Calculated properties

rev-vdW-DF2 gives monoclinic BaTeI (C2/m, monoclinic) a total spin moment of 0.00 μB/formula unit.
r²SCAN+rVV10 gives Hg4TaCl6 (P-31m) a total spin moment of 0.00 μB/formula unit.
LDA gives tetragonal ZrSiSe (P4/nmm, tetragonal) a total spin moment of 0.00 μB/formula unit.
LDA gives orthorhombic Sn₂NiCo (Pmma, orthorhombic) (remark: another spin order may be lower) a total spin moment of 0.61 μB/formula unit.
r²SCAN predicts that LuRe2 (P63/mmc) has a total spin moment of 0.00 μB/formula unit.
r²SCAN+U predicts that orthorhombic RuTi₂O₆ (Cmmm, orthorhombic) has a total spin moment of 0.00 μB/formula unit.
HSE predicts that alpha-LiGaO2 (R-3m) has a total spin moment of 0.00 μB/formula unit.
r²SCAN+U+rVV10 predicts that NaCd2MnBr8 (P2/m) has a total spin moment of 0.00 μB/formula unit.